Calculated properties

| Formula | Symmetry | Case | Method | Remark | E_form [eV per atom] | measured |
|---|---|---|---|---|---|---|
| SrGa4O7 | C2/c | - | SevenNet-l3i5 (machine-learned potential) | - | -2.09 | - |
| SrInBi | Pnma | - | r2SCAN+rVV10 | - | -0.72 | - |
| Cs12Ag5BiCuTa5Te20Se4 | F222 | - | r2SCAN+rVV10 | - | -0.77 | - |
| K2Tb2ZrSe6 | C2/m | - | r2SCAN+rVV10 | - | -1.91 | - |
| CaLaAgHgO4 | P2/c | - | r2SCAN | - | -2.14 | - |
| SrGa1.5Al2.5O7 | C2/c | random substitutional alloy | r2SCAN | - | -2.93 | - |
| PtCoPb2O6 | R-3 | - | r2SCAN | - | -0.98 | - |
| AuAgNi6In4 | P3m1 | - | MACE-MPA-0 (machine-learned potential) | - | 0.00 | - |
| Ca2AgAu | Pmc2_1 | - | r2SCAN | - | -0.58 | - |
| In4N3Sb | R3m | - | PBEsol | - | 0.12 | - |
| Pb3GeO4 | I-43m | - | r2SCAN | - | -1.01 | - |
| TlGeSbBr6 | P312 | - | r2SCAN | - | -0.82 | - |
| Sr2Y2O4IBr | P4mm | 2 + 2 superlattice | r2SCAN | - | -3.14 | - |
| Mg5Pt6Au | Immm | - | r2SCAN | - | -0.79 | - |
| alpha-BeSO4 | - | - | BLYP | - | -1.81 | formation enthalpy = -288.05 kcal/mol, or -2.0818 eV/atom (α, 298 K) |
| CaSnN2 | I-42d | - | r2SCAN+rVV10 | - | -0.62 | - |
| Ca2AgZn3Sn4 | P-4m2 | - | r2SCAN | - | -0.31 | - |
| Zr4SnAsN2 | P-6m2 | - | r2SCAN | - | -1.37 | - |
| Au2VSb | I4/mmm | - | r2SCAN+rVV10 | - | 0.02 | - |
| Pt2Al3Si | Pn-3m | - | r2SCAN | - | -0.89 | - |
| Y2Pt3Zn | R-3m | - | AM05 | - | -1.01 | - |
| LaHf2Pd9 | P4/mmm | - | r2SCAN | - | -0.85 | - |
| TaPt8Ga2 | C2/m | - | r2SCAN | - | -0.55 | - |
| Cd6ZnTe7 | R3m | - | AM05 | doubtful: it includes the strain energy of another functional's geometry | -0.40 | - |
| Mn2Pd9Ag | P4/mmm | - | r2SCAN | - | -0.26 | - |
| La3CoPt | P21/c | - | r2SCAN | - | -0.49 | - |
| La2AcO4Br | P4/mmm | - | r2SCAN | - | -3.50 | - |
| TiPt2Se6 | C2/m | - | r2SCAN+rVV10 | - | -0.69 | - |
| Ca2Nb4IrPt3 | Amm2 | - | r2SCAN | doubtful: it relaxed to a cell whose proportions differ from the given one's by over 8% | -0.47 | - |
| ordered InSe1.25S0.75 | Cm | Cm order with 33% unlike pairs | MACE-MPA-0+D3(BJ) (machine-learned potential) | - | -0.43 | - |
| Co3PdNi8 | C2/m | - | PET-OMat-S (machine-learned potential) | - | 0.02 | - |
| Ti5MoCu2 | I4/mmm | - | PBEsol | - | -0.07 | - |